First-principles data

Q: What does r2SCAN with HSE06 band edges give for the point defect V_{F} in CaBiO4CF (space group Pcca, no. 54) (in the growth limit that most favours this defect) (remark: The perfect crystal gains by a distortion that a defect or a carrier set off in another calculation, so it is probably unstable at 0 K, and these numbers are for the undistorted form)?
A: The formation energy for E_F in the middle of the band gap is -0.41 eV.

Task: estimate the r2SCAN with HSE06 band edges result for O vacancy in Bi3(TeO6)(BO3) (space group P63) (site 6c at 0.21 0.75 0.34, in the growth that favours it most) (remark: further charges may be stable).
Answer: formation energy for E_F in the middle of the band gap 0.96 eV

Task: estimate the r2SCAN+rVV10 with HSE06 band edges result for the point defect V_{Sb} in Ca2Sb (space group I4/mmm, no. 139) (in the growth limit that most favours this defect) (remark: further charges may be stable).
Answer: formation energy for E_F in the middle of the band gap 0.78 eV

Q: What does r2SCAN with HSE06 band edges give for the point defect N_{O} in VMgCuO4 (space group Cmcm, no. 63) (Wyckoff position 8f (0, 0.24, 0.53), at the chemical potential limit most favorable to the defect) (remark: further charges may be stable)?
A: The formation energy for E_F in the middle of the band gap is 3.07 eV.

Q: What does r2SCAN with HSE06 band edges give for the point defect V_{Li} in RuMg2LiH7 (space group P63/mmc, no. 194) (equilibrated with the crystal's decomposition phases)?
A: The formation energy for E_F in the middle of the band gap is 1.73 eV.

Task: estimate the r2SCAN with HSE06 band edges result for the point defect Tm_{In} in CrVO4-type VInO4 (in the growth limit that most favours this defect).
Answer: formation energy for E_F in the middle of the band gap 0.62 eV

Task: estimate the r2SCAN with HSE06 band edges result for the point defect C_{As} in Sn2Be2As3P (space group C2, no. 5) (Wyckoff position 4c at (0.25, 0.74, 0.7), growth conditions giving the defect its lowest formation energy).
Answer: formation energy for E_F in the middle of the band gap 2.18 eV

Q: What does r2SCAN with HSE06 band edges give for the point defect Al_{Zn} in Zn3CdS4 (space group P-43m, no. 215) (in the growth limit that most favours this defect)?
A: The formation energy for E_F in the middle of the band gap is -0.35 eV.

Q: What does r2SCAN with HSE06 band edges give for the point defect Al_{i} in Al4CaS7 (space group Pmn21, no. 31) (in the growth limit that most favours this defect) (remark: further charges may be stable)?
A: The formation energy for E_F in the middle of the band gap is 0.70 eV.

Q: What does r2SCAN with HSE06 band edges give for the point defect As_{Se} in cubic RuSe2 (in the growth limit that most favours this defect)?
A: The formation energy for E_F in the middle of the band gap is 1.06 eV.

Q: What does r2SCAN with HSE06 band edges give for the point defect V_{O} in H3O5LiS (space group Pna21, no. 33) (lattice site 4a (0.01 0.3 0.47), growth environment most favourable for its incorporation) (remark: further charges may be stable)?
A: The formation energy for E_F in the middle of the band gap is 1.94 eV.

Q: What does r2SCAN+rVV10 with HSE06 band edges give for the point defect V_{Ca} in Ca5BaTe6 (space group C2/m, no. 12) (4g (0, 0.33, 0), in the defect's most favourable growth limit)?
A: The formation energy for E_F in the middle of the band gap is 0.77 eV.

Task: estimate the r2SCAN+rVV10 with HSE06 band edges result for the point defect H_{i} in BeZn3Te4 (space group I-42m, no. 121) (in the growth limit that most favours this defect).
Answer: formation energy for E_F in the middle of the band gap 1.64 eV

Q: What does r2SCAN with HSE06 band edges give for the point defect La_{Hg} in Ga4HgP4Se (space group R3m, no. 160) (in the growth limit that most favours this defect)?
A: The formation energy for E_F in the middle of the band gap is 2.32 eV.

Task: estimate the r2SCAN with HSE06 band edges result for Nd on Y's site in YCuOSe (space group P4/nmm) (in the growth that favours it most).
Answer: formation energy for E_F in the middle of the band gap -0.01 eV

Task: estimate the r2SCAN+rVV10 with HSE06 band edges result for the point defect V_{Bi} in alpha-NaFeO2-type BiKS2 (in the growth limit that most favours this defect) (remark: further charges may be stable).
Answer: formation energy for E_F in the middle of the band gap 2.05 eV

Task: estimate the r2SCAN with HSE06 band edges result for the point defect V_{O} in lithiowodginite (Ta3LiO8) (Wyckoff position 8f (0.15, 0.05, 0.06), at the chemical potential limit most favorable to the defect) (remark: further charges may be stable).
Answer: formation energy for E_F in the middle of the band gap -0.98 eV

Task: estimate the r2SCAN with HSE06 band edges result for the point defect V_{Al} in cubic double perovskite NbAlSr2O6 (in the growth limit that most favours this defect) (remark: further charges may be stable).
Answer: formation energy for E_F in the middle of the band gap 2.21 eV

Q: What does r2SCAN+rVV10 with HSE06 band edges give for Se on Si's site in Ca2SiSe4 (space group Pnma) (in the growth that favours it most) (remark: further charges may be stable)?
A: The formation energy for E_F in the middle of the band gap is 1.79 eV.

Task: estimate the r2SCAN with HSE06 band edges result for the point defect Si_{Zn} in orthorhombic ZnSiN2 (space group Pna21, no. 33) (in the growth limit that most favours this defect).
Answer: formation energy for E_F in the middle of the band gap 1.41 eV

Task: estimate the r2SCAN with HSE06 band edges result for N on Ga's site in GaAlN2 (space group P3m1) (in the growth that favours it most).
Answer: formation energy for E_F in the middle of the band gap 8.78 eV

Q: What does r2SCAN with HSE06 band edges give for the point defect H_{i} in CuAgS (space group Pnma, no. 62) (in the growth limit that most favours this defect)?
A: The formation energy for E_F in the middle of the band gap is 1.64 eV.

Q: What does r2SCAN+rVV10 with HSE06 band edges give for the point defect Se_{As} in InAsSe3 (space group C2/m, no. 12) (in the growth limit that most favours this defect) (remark: further charges may be stable)?
A: The formation energy for E_F in the middle of the band gap is 0.49 eV.

Task: estimate the r2SCAN with HSE06 band edges result for the point defect Ni_{Cd} in CdAg2SiSe2S2 (space group C2, no. 5) (in the growth limit that most favours this defect).
Answer: formation energy for E_F in the middle of the band gap 0.57 eV

Task: estimate the r2SCAN with HSE06 band edges result for the point defect V_{Cu} in chalcopyrite GaCuSe2 (in the growth limit that most favours this defect).
Answer: formation energy for E_F in the middle of the band gap -0.30 eV

Q: What does r2SCAN with HSE06 band edges give for interstitial Cu in Ge(SO3)2 (space group P21/c) (in the growth that favours it most) (remark: further charges may be stable)?
A: The formation energy for E_F in the middle of the band gap is 1.39 eV.

Task: estimate the r2SCAN with HSE06 band edges result for Al on Sc's site in ScF3 (space group Pm-3m) (in the growth that favours it most).
Answer: formation energy for E_F in the middle of the band gap 0.32 eV

Task: estimate the r2SCAN with HSE06 band edges result for the point defect H_{i} in SrB2S4 (space group P21/c, no. 14) (in the growth limit that most favours this defect).
Answer: formation energy for E_F in the middle of the band gap 0.78 eV

Task: estimate the r2SCAN with HSE06 band edges result for S on P's site in SrP3 (space group C2/m) (site 8j at 0.15 0.25 0.99, in the growth that favours it most).
Answer: formation energy for E_F in the middle of the band gap 2.00 eV

Q: What does r2SCAN+rVV10 with HSE06 band edges give for the point defect O_{As} in InLiK2As2 (space group Cmce, no. 64) (Wyckoff position 8f (0, 0.1, 0.23), at the chemical potential limit most favorable to the defect) (remark: further charges may be stable)?
A: The formation energy for E_F in the middle of the band gap is 1.65 eV.

Q: What does r2SCAN+rVV10 with HSE06 band edges give for the point defect V_{Te} in Zn2CdMgTe4 (space group I-42m, no. 121) (in the growth limit that most favours this defect)?
A: The formation energy for E_F in the middle of the band gap is 2.04 eV.

Q: What does r2SCAN with HSE06 band edges give for the point defect O_{As} in PtSi3As2 (space group P1, no. 1) (lattice site 1a (0.94 0.56 0.59), growth environment most favourable for its incorporation)?
A: The formation energy for E_F in the middle of the band gap is 2.50 eV.